Compound & Symmetry & Theory & Result \\
\hline
ordered In$_{0.8}$Ga$_{0.2}$P & #82 & PBEsol & cell volume V 484.5 Å³; number of atoms in the cell 20 \\
aluminium arsenide & - & PBE & cell volume V (Z = 4) 188.5 Å³ \\
Mg$_{3}$MnBe$_{2}$Al$_{3}$ & #189 & PBEsol & cell volume V (Z = 1) 143.5 Å³; volume per atom 15.94 Å³ \\
cobalt diphosphide & #14 & HSE06+D3 & cell volume V (12 atoms) 146.2 Å³; volume per atom 12.18 Å³ \\
Ba$_{2}$Pt$_{4}$AuAs$_{3}$ & #115 & r2SCAN & cell volume V 213.9 Å³; number of atoms in the cell 10; volume per atom 21.39 Å³ \\
cadmium diphosphide & #33 & PET-OMAD-S (machine-learned potential) & cell volume V 274.0 Å³; number of atoms in the cell 12 \\
Cu$_{2}$BiSbS$_{2}$F$_{4}$ & #38 & r2SCAN & cell volume V 344.8 Å³; number of atoms in the cell 20 \\
SrGeO$_{2}$ & #63 & r2SCAN & cell volume V 341.4 Å³; number of formula units Z 4 \\
YB6 & Pm-3m & B3LYP & cell volume V (Z = 1) 68.81 Å³; volume per atom 9.830 Å³ \\
Pb5Ge3O11 & P3 & MS2 & cell volume V (57 atoms) 973.6 Å³ \\
AgCuHgI$_{4}$ & #16 & PBE+D3 & cell volume V 248.8 Å³; number of atoms in the cell 7 \\
Co$_{3}$In$_{2}$Ge$_{2}$ & #71 & PBEsol & cell volume V 206.9 Å³; number of atoms in the cell 14 \\